{"compound": "La5MgRe3O16", "space_group": "P-1", "method": "HSE06", "theoretical VBM–CBM gap [eV]": 1.52}
{"compound": "PtBa", "space_group": "P63/mmc", "method": "HSE06 + spin-orbit coupling", "σa/τ (undoped, 300 K) [×10¹⁸ per Ω m s]": 91, "σa/τ (undoped, 600 K) [×10¹⁸ per Ω m s]": 91, "σa/τ (undoped, 900 K) [×10¹⁸ per Ω m s]": 93, "undoped electrical conductivity over relaxation time along the c axis at 300 K [×10¹⁸ per Ω m s]": 93, "undoped electrical conductivity over relaxation time along the c axis at 600 K [×10¹⁸ per Ω m s]": 120, "undoped electrical conductivity over relaxation time along the c axis at 900 K [×10¹⁸ per Ω m s]": 150}